First-principles data

Formula, Space group, System, Theory, Result
monoclinic Zn₂MgSe₃, "Cc, No. 9", at T = 300 K, r²SCAN, third- to second-order force ratio F3/F2 in percent at classical thermal displacements 21; percentage contribution of four-phonon processes to the scattering of heat-carrying phonons 14
cubic HfS₂ (hafnium(IV) sulfide), "Fd3̄m, No. 227", at T = 600 K, r²SCAN, third- to second-order force ratio F3/F2 in percent at classical thermal displacements 24; percentage contribution of four-phonon processes to the scattering of heat-carrying phonons 10; percentage of lattice thermal conductivity from wave-like tunnelling 12
orthorhombic VZn₂O₄, "Imma, No. 74", at T = 300 K, r2SCAN+U, third- to second-order force ratio F3/F2 in percent at classical thermal displacements 17; percentage contribution of four-phonon processes to the scattering of heat-carrying phonons 8; percentage of lattice thermal conductivity from wave-like tunnelling 10
CaMg2(PO4)2, P-3, at 300 K, r²SCAN, third- to second-order force ratio F3/F2 in percent at classical thermal displacements 14
monoclinic Sc₅YN₆, "C2/m, No. 12", at T = 300 K, r²SCAN, third- to second-order force ratio F3/F2 in percent at classical thermal displacements 10; percentage contribution of four-phonon processes to the scattering of heat-carrying phonons 5
B2 RuV, -, at T = 300 K, r²SCAN, third- to second-order force ratio F3/F2 in percent at classical thermal displacements 14; percentage contribution of four-phonon processes to the scattering of heat-carrying phonons 11; percentage of lattice thermal conductivity from wave-like tunnelling 1
monoclinic Cu₂Al₆O₁₇B₄, "Cm, No. 8", at T = 600 K, r²SCAN, third- to second-order force ratio F3/F2 in percent at classical thermal displacements 17; percentage contribution of four-phonon processes to the scattering of heat-carrying phonons 25; percentage of lattice thermal conductivity from wave-like tunnelling 55
tetragonal NiSi₃P₄, "I4̄2m, No. 121", at T = 600 K, r²SCAN, third- to second-order force ratio F3/F2 in percent at classical thermal displacements 22; percentage contribution of four-phonon processes to the scattering of heat-carrying phonons 10; percentage of lattice thermal conductivity from wave-like tunnelling 1
RbV(SO4)2, R-3, at 600 K, r2SCAN+U, third- to second-order force ratio F3/F2 in percent at classical thermal displacements 19; percentage contribution of four-phonon processes to the scattering of heat-carrying phonons 29; percentage of lattice thermal conductivity from wave-like tunnelling 34
monoclinic Mn₂CuCaBa₂F₁₄, "C2/c, No. 15", at T = 300 K, r2SCAN+U, third- to second-order force ratio F3/F2 in percent at classical thermal displacements 20; percentage contribution of four-phonon processes to the scattering of heat-carrying phonons 12; percentage of lattice thermal conductivity from wave-like tunnelling 36
tetragonal AlGaZnSe₄, "I4̄, No. 82", at T = 300 K, r²SCAN, third- to second-order force ratio F3/F2 in percent at classical thermal displacements 18; percentage contribution of four-phonon processes to the scattering of heat-carrying phonons 7; percentage of lattice thermal conductivity from wave-like tunnelling 1
HgCdO2, C2/m, at 300 K, r²SCAN, third- to second-order force ratio F3/F2 in percent at classical thermal displacements 19; percentage contribution of four-phonon processes to the scattering of heat-carrying phonons 8; percentage of lattice thermal conductivity from wave-like tunnelling 1